First-principles data

Within PET-MAD-S 1.6 (machine-learned potential), Ag2Zn3 in R-3m is found to have a unit cell volume (hexagonal axes, Z = 3) of 228.9 Å³.